DFT results

compound	symmetry	method	net moment without the 4f moments of Pm [μB per formula unit]
CePmS3	Pnma, orthorhombic	DFT (r2SCAN)	0.00